Calculated properties

Q: What does r2SCAN with spin-orbit coupling give for BeCdSn2P4 (I-4)?
A: The share of Rashba's pattern in the conduction edge's spins in r2SCAN is 39 %, the share of the conduction edge's spins on one axis in r2SCAN is 97 %, the overall share of the conduction edge's spins on one axis in r2SCAN is 49 % and the valley splitting of the valence edge in r2SCAN is 0.000 meV.